Formula	Space group	Case	Method	Share of the lattice thermal conductivity that is tunnelling between modes at 300 K by the Boltzmann equation in HSE06, with one element's mass changed [%]	Share of the heat-carrying phonons' scattering that is by four-phonon collisions at 300 K by the Boltzmann equation in HSE06, with one element's mass changed [%]	Free path beyond which half of the heat is carried at 300 K by the Boltzmann equation in HSE06, with one element's mass changed [nm]	Lattice thermal conductivity along a at 300 K by the Boltzmann equation in HSE06, with one element's mass changed [W/(m K)]	Lattice thermal conductivity along b at 300 K by the Boltzmann equation in HSE06, with one element's mass changed [W/(m K)]	Lattice thermal conductivity along c at 300 K by the Boltzmann equation in HSE06, with one element's mass changed [W/(m K)]
Zn₂GeSe₄	I4̄2m, tetragonal	temperature: 300, mass of: Se, mass: 32.1	Boltzmann equation in the hybrid HSE06, with Se's mass set to 32.1	0.82	10.5	128.4	7.51	7.51	11.57